DFT results

Crystal  Symmetry  Case  Method  Remark  Result
RhBa$_5$Sb$_2$  Pbam, No. 55  -  r²SCAN+rVV10  -  energy above hull 0.0 meV/atom; cohesive energy 3.76 eV/atom; states at Fermi level 0.20 per eV per atom; unenhanced Sommerfeld coefficient 3.68 mJ/(mol K²); density 5.58 g/cm³; formation energy with spin-orbit coupling -0.944 eV/atom
In3GaO6  R-3  -  a learned potential, harmonic, on a structure that the potential relaxed and DFT didn't  -  ratio of the lowest phonon gap's upper edge to its lower (1 if there is no gap) by a learned potential 1.01; zero-point energy by a learned potential 65.5 meV per atom; vibrational entropy at 298 K by a learned potential 189 J/(mol K)
Sn$_2$AuAgLa$_2$  P3m1, No. 156  -  DFT-r2SCAN  -  energy above hull 1 meV/atom; cohesive energy 4.28 eV/atom; states at Fermi level 0.08 per eV per atom; unenhanced Sommerfeld coefficient 1.14 mJ/(mol K²); density 8.55 g/cm³; formation energy with spin-orbit coupling -0.846 eV/atom
Al$_3$Cu$_2$CoZr$_2$Hf  Amm2, No. 38  -  DFT-r2SCAN  -  energy above hull 4 meV/atom; cohesive energy 5.06 eV/atom; states at Fermi level 0.69 per eV per atom; unenhanced Sommerfeld coefficient 14.58 mJ/(mol K²); density 7.20 g/cm³; formation energy with spin-orbit coupling -0.498 eV/atom
Ca2Fe5B4  Fmmm  -  DFT-r2SCAN  -  energy above hull 109 meV/atom; cohesive energy 4.89 eV/atom; states at Fermi level 0.40 per eV per atom; unenhanced Sommerfeld coefficient 10.2 mJ/(mol K²); density 5.04 g/cm³
Cu$_2$CaSi$_2$  Fmmm, No. 69  -  DFT-PBEsol  -  mean linear thermal expansion coefficient at 300 K 12.68 10⁻⁶/K; mean Grüneisen parameter at 300 K 1.619; heat capacity at constant pressure at 300 K 115.95 J/(mol K); entropy at 298.15 K 140.00 J/(mol K)
GaLaOS$_2$  Pca2$_1$, No. 29  -  DFT-r2SCAN  -  vibrational entropy (50 K) 12.5 J/(mol K); vibrational entropy (100 K) 42.0 J/(mol K); vibrational entropy (200 K) 97.5 J/(mol K); vibrational entropy (298 K) 139.0 J/(mol K); vibrational entropy (600 K) 220.0 J/(mol K); vibrational entropy (1000 K) 282.5 J/(mol K)
CoMg$_6$CuO$_8$  P4/mmm, No. 123  -  r²SCAN+U  -  energy above hull 21 meV/atom; states at Fermi level 0.06 per eV per atom; unenhanced Sommerfeld coefficient 2.2 mJ/(mol K²); density 4.40 g/cm³
Zr$_2$PaLi$_3$Se$_6$  C2/m, No. 12  -  DFT-r2SCAN  -  energy above hull 37 meV/atom; cohesive energy 4.66 eV/atom; states at Fermi level 0.23 per eV per atom; unenhanced Sommerfeld coefficient 6.4 mJ/(mol K²); density 5.87 g/cm³; formation energy with spin-orbit coupling -1.525 eV/atom
Cu$_7$Mg  Fm$\bar{3}$m, No. 225  -  DFT-r2SCAN  -  energy above hull 57 meV/atom; cohesive energy 3.61 eV/atom; states at Fermi level 0.31 per eV per atom; unenhanced Sommerfeld coefficient 5.76 mJ/(mol K²); density 8.03 g/cm³
Au$_6$PtSc$_2$  C2/m, No. 12  -  DFT-r2SCAN  -  energy above hull 76 meV/atom; cohesive energy 4.43 eV/atom; states at Fermi level 0.36 per eV per atom; unenhanced Sommerfeld coefficient 7.65 mJ/(mol K²); density 15.33 g/cm³; formation energy with spin-orbit coupling -0.627 eV/atom
RhTe6I3  R-3c  -  r²SCAN+rVV10  -  vibrational entropy (50 K) 98 J/(mol K); vibrational entropy (100 K) 214 J/(mol K); vibrational entropy (200 K) 368 J/(mol K); vibrational entropy (298 K) 463 J/(mol K); vibrational entropy (600 K) 635 J/(mol K); vibrational entropy (1000 K) 762 J/(mol K)
Sc$_8$Ge$_3$SbTe$_4$  R$\bar{3}$m, No. 166  -  DFT-r2SCAN  -  energy above hull 13 meV/atom; cohesive energy 4.68 eV/atom; states at Fermi level 0.20 per eV per atom; unenhanced Sommerfeld coefficient 7.5 mJ/(mol K²); density 5.24 g/cm³; formation energy with spin-orbit coupling -1.204 eV/atom
A15 SnV$_3$  Pm$\bar{3}$n, No. 223  -  PBEsol+DMFT  -  electronic heat capacity coefficient γ 20.564 mJ/(mol K²)
Ru$_2$Cr(010)  Pnma, No. 62  4.0 Å thin film  PBEsol+DMFT  -  electronic heat capacity coefficient γ 24.369 mJ/(mol K²)
CaB$_{12}$  Fm$\bar{3}$m, No. 225  -  DFT-r2SCAN  -  energy above hull 112 meV/atom; cohesive energy 6.02 eV/atom; states at Fermi level 0.013 per eV per atom; unenhanced Sommerfeld coefficient 0.4 mJ/(mol K²); density 2.67 g/cm³
Pt$_9$TiSc$_2$  P4/mmm, No. 123  -  DFT-r2SCAN  -  energy above hull 0.0 meV/atom; cohesive energy 6.39 eV/atom; states at Fermi level 0.55 per eV per atom; unenhanced Sommerfeld coefficient 15.5 mJ/(mol K²); density 16.9 g/cm³; formation energy with spin-orbit coupling -1.042 eV/atom
CrAs$_2$  Cmc2$_1$, No. 36  -  PBEsol+DMFT  -  electronic heat capacity coefficient γ 4.335 mJ/(mol K²)
Al$_6$AuBa$_2$Si$_4$  R$\bar{3}$m, No. 166  -  DFT-r2SCAN  -  energy above hull 17 meV/atom; cohesive energy 4.05 eV/atom; states at Fermi level 0.17 per eV per atom; unenhanced Sommerfeld coefficient 5.2 mJ/(mol K²); density 4.18 g/cm³; formation energy with spin-orbit coupling -0.390 eV/atom
Y3Cu2In3  P-62m  -  DFT-r2SCAN  -  energy above hull 49 meV/atom; cohesive energy 3.90 eV/atom; states at Fermi level 0.52 per eV per atom; unenhanced Sommerfeld coefficient 9.92 mJ/(mol K²); density 6.70 g/cm³
MgAs2  I4122  -  PET-OMAD-S (machine-learned potential)  -  lowest optical phonon at the zone centre (negative if imaginary) 60.27 cm⁻¹; mean linear thermal expansion coefficient at 300 K 11.66 10⁻⁶/K; mean Grüneisen parameter at 300 K 0.794; heat capacity at constant pressure at 300 K 70.53 J/(mol K); entropy at 298.15 K 105.39 J/(mol K)
Fe-doped Cu$_2$Al$_3$ (Fe on 4/8 Cu sites)  -  -  DFT-r2SCAN  -  volume change on forming from the elements 1.10 %; heat of formation -0.208 eV/atom; energy above competing phases -0.0037 eV/atom
MnTaTe4  C2/m  -  r²SCAN+rVV10  -  energy above hull 40 meV/atom; cohesive energy 4.02 eV/atom; states at Fermi level 0.37 per eV per atom; unenhanced Sommerfeld coefficient 5.28 mJ/(mol K²); density 7.43 g/cm³; formation energy with spin-orbit coupling -0.382 eV/atom
Rh$_4$Mg$_9$Sc$_{11}$  Cmmm, No. 65  -  DFT-r2SCAN  -  energy above hull 8 meV/atom; cohesive energy 3.77 eV/atom; states at Fermi level 0.79 per eV per atom; unenhanced Sommerfeld coefficient 44.6 mJ/(mol K²); density 3.68 g/cm³
HgBeS$_2$  R3m, No. 160  -  DFT-PBEsol  -  lowest optical phonon at the zone centre (negative if imaginary) 56.94 cm⁻¹; mean linear thermal expansion coefficient at 300 K 6.452 10⁻⁶/K; thermal expansion coefficient across the c axis at 300 K 9.787 10⁻⁶/K; thermal expansion coefficient along the c axis at 300 K -0.217 10⁻⁶/K; mean Grüneisen parameter at 300 K 0.700; heat capacity at constant pressure at 300 K 86.48 J/(mol K)
VNbS$_2$Se$_2$  P$\bar{3}$m1, No. 164  -  PBEsol+DMFT  -  electronic heat capacity coefficient γ 16.896 mJ/(mol K²)
NbAlO$_4$  I4$_1$md, No. 109  -  DFT-r2SCAN  -  entropy at 298.15 K 91.02 J/(mol K)
Al$_3$AuY$_3$Ge$_2$  P$\bar{6}$2m, No. 189  -  DFT-r2SCAN  -  energy above hull 3 meV/atom; cohesive energy 4.61 eV/atom; states at Fermi level 0.47 per eV per atom; unenhanced Sommerfeld coefficient 9.90 mJ/(mol K²); density 6.28 g/cm³; formation energy with spin-orbit coupling -0.804 eV/atom
amorphous Mg70Zn30  -  -  DFT-r2SCAN  a learned potential made the glass; some cells are partly ordered  states at Fermi level 0.35 per eV per atom; bare Sommerfeld coefficient 0.99 ×10⁻⁴ k_B/K per atom
IrInSe$_3$  C2/m, No. 12  -  DFT-r2SCAN  -  isochoric heat capacity (50 K) 39.5 J/(mol K); isochoric heat capacity (100 K) 82.5 J/(mol K); isochoric heat capacity (200 K) 111.0 J/(mol K); isochoric heat capacity (298 K) 118.0 J/(mol K); isochoric heat capacity (600 K) 123.0 J/(mol K); isochoric heat capacity (1000 K) 124.0 J/(mol K)
Cu$_4$Ni$_3$Fe  C2/m, No. 12  -  DFT-r2SCAN  -  energy above hull 91 meV/atom; cohesive energy 4.25 eV/atom; states at Fermi level 0.56 per eV per atom; unenhanced Sommerfeld coefficient 10.64 mJ/(mol K²); density 9.06 g/cm³
GaY$_3$O$_6$  Cmc2$_1$, No. 36  -  r²SCAN, quasi-harmonic to first order, at constant pressure, with the electrons' part, if any  -  heat capacity at constant pressure at 300 K by r2SCAN 199 J/(mol K)